Compound & Space group & Method & Result \\
\hline
CsTl4F5 & C2/m & r²SCAN & conventional cell volume 987.2 Å³; number of atoms in the cell 40 \\
GaB3P4 & P-43m & GFN1-xTB (tight binding) & cell volume V 117.0 Å³; number of atoms in the cell 8; volume per atom 14.62 Å³ \\
HfRh$_2$P$_2$ & P$\bar{3}$m1, no. 164 & PET-OMat-S (machine-learned potential) & unit cell volume (Z = 1) 78.65 Å³ \\
Rb$_2$ZrSe$_3$ & C2/c, no. 15 & r2SCAN+rVV10 & unit-cell volume 814.8 Å³; number of formula units Z 4; volume per atom 33.95 Å³ \\